| formula | space group | theory | BTE-calculated a-axis lattice thermal conductivity κL at T = 300 K at the HSE06 level [W m⁻¹ K⁻¹] | κph,b (300 K, HSE06 BTE) [W m⁻¹ K⁻¹] | c-axis lattice thermal conductivity at 300 K from the Boltzmann transport equation with HSE06 [W m⁻¹ K⁻¹] | phonon mean-free-path at a normalised accumulated thermal conductivity of 0.5 at 300 K (Peierls–Boltzmann equation, HSE06) [nm] | average isotopically pure lattice thermal conductivity at 300 K (BTE, HSE06) [W m⁻¹ K⁻¹] | Γ_4ph/Γ_total of heat-carrying modes (300 K, BTE, HSE06) [%] |
|---|---|---|---|---|---|---|---|---|
| La2OSeF2 | R-3m | HSE06 | 3.26 | 3.26 | 2.09 | 14.2 | 2.89 | 8.9 |